zircon-type ZrSiO4, P–Al complex (P_Si–Al_Si); HSE06; charge-state transition level (+/0) referenced to the VBM: 0.39 eV; charge-state transition level (+/0) under the CBM: 6.06 eV; charge-state transition level (0/2-) referenced to the VBM: 5.82 eV; charge-state transition level (0/2-) under the CBM: 0.63 eV
Al2MoO6 [P42/mnm], Al on Mo's site; DD-RSH-CAM; charge-state transition level (2-/3-) referenced to the VBM: 2.01 eV; charge-state transition level (2-/3-) under the CBM: 1.03 eV
matlockite-type bismuth chloride oxide, antisite O on the Cl sublattice (O_Cl); DD-RSH-CAM; charge-state transition level (3+/2+) referenced to the VBM: 0.20 eV; charge-state transition level (3+/2+) under the CBM: 3.86 eV; charge-state transition level (2+/+) referenced to the VBM: 0.84 eV; charge-state transition level (2+/+) under the CBM: 3.22 eV; charge-state transition level (+/0) referenced to the VBM: 1.39 eV; charge-state transition level (+/0) under the CBM: 2.67 eV
Sr3Ta6Si4O26 [P-62m], P dopant on a Si site (P_Si); DD-RSH-CAM (remark: further charges may be stable); charge-state transition level (+/-) referenced to the VBM: 6.11 eV; charge-state transition level (+/-) under the CBM: 0.26 eV
non-crystalline Hf16.67Si16.67O66.67, Cu interstitial (Cu_i), mean over sites; HSE06 (remark: this method failed its lab check; a learned potential made the glass; the carrier often lies away from the defect); charge-state transition level (3+/2+) referenced to the VBM: 0.24 eV; charge-state transition level (3+/2+) under the CBM: 5.70 eV
Sr2In2O5 [C2/m], Li dopant on a Sr site (Li_Sr); HSE06 (remark: further charges may be stable); charge-state transition level (+/0) referenced to the VBM: 0.09 eV; charge-state transition level (+/0) under the CBM: 2.94 eV; charge-state transition level (0/-) referenced to the VBM: 0.69 eV; charge-state transition level (0/-) under the CBM: 2.34 eV
amorphous La2Si2O7, Zr on La's site, mean over sites; r²SCAN (remark: the same calculation in HSE06 failed its lab check; a learned potential made the glass); charge-state transition level (+/0) referenced to the VBM: 4.04 eV; charge-state transition level (0/-) referenced to the VBM: 4.08 eV; charge-state transition level (+/-) referenced to the VBM: 4.06 eV
MgCd2ZnO4 [Imma], H interstitial (H_i); HSE06; charge-state transition level (+/0) referenced to the VBM: 1.92 eV; charge-state transition level (+/0) under the CBM: 0.00 eV
AgCd2AlTe4 [I-42m], N dopant on a Te site (N_Te); HSE06; charge-state transition level (0/-) referenced to the VBM: 0.06 eV; charge-state transition level (0/-) under the CBM: 1.77 eV
Ge(SeO3)2 [P21/c], vacancy on the O sublattice (V_O), site 4e at 0.28 0.16 0.98; HSE06 (remark: further charges may be stable); charge-state transition level (2+/+) referenced to the VBM: 1.77 eV; charge-state transition level (2+/+) under the CBM: 4.06 eV; charge-state transition level (+/0) referenced to the VBM: 2.58 eV; charge-state transition level (+/0) under the CBM: 3.25 eV; charge-state transition level (0/2-) referenced to the VBM: 4.67 eV; charge-state transition level (0/2-) under the CBM: 1.16 eV
monoclinic gallium(III) oxide, Mg dopant on a Ga site (Mg_Ga); r²SCAN; charge-state transition level (0/-) referenced to the VBM: 0.24 eV [experiment: Ga2O3 (β, C2/m): defect level above the valence band 1.1 eV (single crystal, for Mg, acceptor (0/-), level assumed equal to activation energy, resistivity activation energy)]
ordered Ga0.125Al0.875N [Cm], Mg dopant on an Al site (Mg_Al), site 2a at 0.09 0 0.67; HSE06 (remark: further charges may be stable); charge-state transition level (0/-) referenced to the VBM: 0.68 eV; charge-state transition level (0/-) under the CBM: 4.55 eV
tetragonal strontium magnesium molybdate, antisite Mg on the Sr sublattice (Mg_Sr); DD-RSH-CAM; charge-state transition level (3+/2+) referenced to the VBM: 1.61 eV; charge-state transition level (3+/2+) under the CBM: 3.03 eV; charge-state transition level (2+/0) referenced to the VBM: 2.06 eV; charge-state transition level (2+/0) under the CBM: 2.58 eV
2H-tungsten disulphide, vacancy–N complex (V_S–N_S); HSE06; charge-state transition level (+/0) referenced to the VBM: 0.36 eV; charge-state transition level (+/0) under the CBM: 1.15 eV; charge-state transition level (0/-) referenced to the VBM: 0.53 eV; charge-state transition level (0/-) under the CBM: 0.97 eV
InGaZnO4 (IGZO) [P2/m], F–N complex (F_i–N_O), an ordered alloy; r²SCAN (remark: N_O–F_i(+1) can rearrange into a lower defect; the host may rearrange around N_O–F_i(+1); N_O–F_i(0) can rearrange into a lower defect; the host may rearrange around N_O–F_i(0); N_O–F_i can rearrange into a lower defect); charge-state transition level (+/0) referenced to the VBM: 0.92 eV
non-crystalline Zr33.33O66.67, I dopant on an O site (I_O), mean over sites; HSE06 (remark: this method failed its lab check; a learned potential made the glass; the carrier often lies away from the defect); charge-state transition level (+/0) referenced to the VBM: 4.46 eV; charge-state transition level (+/0) under the CBM: 0.75 eV; charge-state transition level (0/-) referenced to the VBM: 4.47 eV; charge-state transition level (0/-) under the CBM: 0.74 eV; charge-state transition level (+/-) referenced to the VBM: 4.47 eV; charge-state transition level (+/-) under the CBM: 0.74 eV
2H-barium nickelate, K dopant on a Ba site (K_Ba); r²SCAN with HSE06 band edges (remark: further charges may be stable); charge-state transition level (+/-) referenced to the VBM: 0.40 eV; charge-state transition level (+/-) under the CBM: 2.85 eV
CdAlSbTe [R3m], vacancy on the Sb sublattice (V_Sb); DD-RSH-CAM (remark: further charges may be stable); charge-state transition level (3+/+) referenced to the VBM: 0.44 eV; charge-state transition level (3+/+) under the CBM: 1.53 eV; charge-state transition level (+/-) referenced to the VBM: 0.88 eV; charge-state transition level (+/-) under the CBM: 1.10 eV; charge-state transition level (-/2-) referenced to the VBM: 1.25 eV; charge-state transition level (-/2-) under the CBM: 0.72 eV
non-crystalline Ti33.33O66.67, Co interstitial (Co_i), mean over sites; HSE06 (remark: this method failed its lab check; a learned potential made the glass); charge-state transition level (3+/2+) referenced to the VBM: 1.41 eV; charge-state transition level (3+/2+) under the CBM: 2.83 eV; charge-state transition level (2+/+) referenced to the VBM: 3.55 eV; charge-state transition level (2+/+) under the CBM: 0.70 eV
Sr3SbBO3 [P63/mmc], Be dopant on a B site (Be_B); r²SCAN with HSE06 band edges (remark: further charges may be stable); charge-state transition level (0/-) referenced to the VBM: 0.64 eV; charge-state transition level (0/-) under the CBM: 2.29 eV
Rb3Ac2BiS6 [C2/m], Ni on Bi's site; r²SCAN+rVV10 with HSE06 band edges; charge-state transition level (3+/2+) referenced to the VBM: 0.26 eV; charge-state transition level (3+/2+) under the CBM: 3.50 eV; charge-state transition level (-/2-) referenced to the VBM: 2.24 eV; charge-state transition level (-/2-) under the CBM: 1.52 eV; charge-state transition level (2-/3-) referenced to the VBM: 3.48 eV; charge-state transition level (2-/3-) under the CBM: 0.28 eV
AgZnInTe3 [Cm], Mg on In's site; r²SCAN+rVV10 with HSE06 band edges; charge-state transition level (0/-) referenced to the VBM: 0.03 eV; charge-state transition level (0/-) under the CBM: 0.99 eV
ZnSiAsP [Cc], O dopant on an As site (O_As); r²SCAN with HSE06 band edges; charge-state transition level (+/-) referenced to the VBM: 1.35 eV; charge-state transition level (+/-) under the CBM: 0.46 eV
GeSi2As3 [C2/m], Te on As's site, site 4i at 0.04 0 0.33; r²SCAN+rVV10 with HSE06 band edges (remark: further charges may be stable); charge-state transition level (+/-) referenced to the VBM: 1.18 eV; charge-state transition level (+/-) under the CBM: 0.07 eV